Calculated properties

At the r2SCAN+rVV10 level, R-3m Ti5Al2C3(0001) on Fm-3m SrS(100) shows a minimum interfacial distance of 2.53 Å and an interface dipole Δ of 3.11 eV.
At the r2SCAN+rVV10 level, a film of cubic ScS(100) on orthorhombic Ca2Si(001) shows a minimum interfacial distance of 2.70 Å and an interface dipole Δ of 0.145 eV.